DFT results

MgPd3Sn3 (space group R-3)
functional: DFT-r2SCAN
density of states at the Fermi level with spin-orbit coupling: 0.26 per eV per atom

Mg3CdZn4Te8 (space group P3m1)
functional: DFT-r2SCAN
formation energy per atom: -0.73 eV per atom

CuMnPu2O8 (space group Cmmm)
functional: DFT-r2SCAN
calculated band gap including spin-orbit coupling: 0.00 eV

Zr3S (space group Cmcm), (1 0 0) face, outermost layer Zr3S, subsurface Zr3S
functional: DFT-r2SCAN
γ_surf: 1.72 J/m2

Ni2NbIn (space group Fm-3m)
functional: DFT-r2SCAN
remark: metallic, and in good metals electrons carry most of the heat
Pugh's ductility index (B/G): 3.16
speed of sound (longitudinal): 5.28 km/s
shear wave velocity: 2.49 km/s
mean sound velocity vm: 2.80 km/s
θD: 343 K
minimum phonon thermal conductivity: 0.96 W/(m K)

RbCuZrSe3 (space group Cmcm)
functional: rev-vdW-DF2
formation energy per atom: -1.16 eV per atom

Nb3Ru6In2Ga (space group Immm)
functional: r2SCAN+SOC
atomic volume: 15.5 Å³/atom

C6H22Br4N2Sn (space group P-1), at 3 GPa
functional: rVV10
mh* (harmonic average over directions): 1.817 mₑ

Ni4N (space group Pm-3m), -1.6% biaxial strain in the (001) plane
functional: DFT-r2SCAN
minimum optical phonon frequency ω_min at the Γ point (imaginary modes negative): 114.1 cm^-1

Ba2ZnAl7 (space group P-4m2)
functional: DFT-r2SCAN
Vzz(Ba): 2.94 ×10²¹ V/m²
EFG asymmetry parameter η at the Ba site: 0.50
magnitude of the Ba quadrupole coupling constant: 16.8 MHz
Ba NQR frequency ν_NQR (highest line): 8.73 MHz
Vzz(Zn): -3.87 ×10²¹ V/m²
EFG asymmetry parameter η at the Zn site: 0.00

ScPt2Al4 (space group Pnma)
functional: DFT-r2SCAN
worst-axis resistivity scaling figure of merit ρ0 × λ: 47.6 ×10⁻¹⁶ Ω m²

kingstonite (Rh3S4)
functional: DFT-r2SCAN
density of states at the Fermi level: 0.21 per eV per atom

Na4GeO4 (space group P-1), substitutional Yb impurity at the Na site, 2i site, fractional coordinates 0.26, 0.24, 0.01, growth regime where this defect forms most readily
functional: r2SCAN with HSE06 band edges
remark: further charges may be stable
defect formation energy E^f for a mid-gap Fermi level: 0.39 eV

Bi6VO8(PO4)2 (space group C2)
functional: r2SCAN+U
G: 39.0 GPa
Young's modulus: 96.8 GPa
negative ratio of transverse to axial strain: 0.24
mass density: 7.95 g/cc
modulus of hydrostatic compression: 59.9 GPa
universal elastic anisotropy index: 0.82

Al in place of Ga or In at the interface of TiN(001) on In0.5Ga0.5As(001), 1.44×10¹⁴ per cm²
functional: DFT-r2SCAN
remark: the Fermi level reaches a band edge; an idealized interface; this method failed its lab check on Si and Ge
electron Schottky barrier height shift, doped minus undoped: 0.03 eV

ScTa2Al4 (space group I4/mmm)
functional: DFT-r2SCAN
magnitude of the Ta quadrupole coupling constant: 2028 MHz
Ta NQR frequency ν_NQR (highest line): 435 MHz
Vzz(Al): -3.45 ×10²¹ V/m²
EFG asymmetry parameter η at the Al site: 0.32
magnitude of the Al quadrupole coupling constant: 12.2 MHz
Al NQR frequency ν_NQR (highest line): 3.60 MHz

NdCoAl4 (space group Pmma)
functional: DFT-r2SCAN
worst-axis resistivity scaling figure of merit ρ0 × λ: 53.7 ×10⁻¹⁶ Ω m²

cubic perovskite SrSnO3, CB electrons
functional: HSE06 + spin-orbit coupling
absolute Seebeck coefficient S(T = 600 K) at doping level N = 1e+18 cm⁻³: -395 μV K⁻¹
absolute Seebeck coefficient S(T = 600 K) at doping level N = 1e+19 cm⁻³: -206 μV K⁻¹
absolute Seebeck coefficient S(T = 600 K) at doping level N = 1e+20 cm⁻³: -65 μV K⁻¹

Pr4Mn2As5 (space group P-3m1)
functional: DFT-r2SCAN
atomic volume: 25.3 Å³/atom

a-Al0.64Ti0.36O1.68 on top of GaN (0001)
functional: r2SCAN with hybrid band edges
remark: a learned potential made the glass; doubtful; this method failed its lab check
valence-band offset ΔEv (barrier for holes): 0.77 eV

IrAgBi6 (space group C2/m)
functional: r2SCAN+rVV10
average Ir Bader charge: -0.84 e
average Ag Bader charge: -0.22 e
average Bi Bader charge: 0.18 e

KP7 (space group Pbcm)
functional: r2SCAN+rVV10
average K Bader charge: 0.84 e
average P Bader charge: -0.12 e

CaIn2O4 (space group Cmcm), biaxially strained by +1.5% in the (100) plane
functional: DFT-r2SCAN
minimum optical phonon frequency ω_min at the Γ point (imaginary modes negative): 53.51 cm^-1

KCr3Se3 (space group P63/m)
functional: DFT-r2SCAN
magnitude of the Cr quadrupole coupling constant: 10.2 MHz
Cr NQR frequency ν_NQR (highest line): 5.67 MHz
Vzz(Se): -6.20 ×10²¹ V/m²
EFG asymmetry parameter η at the Se site: 0.39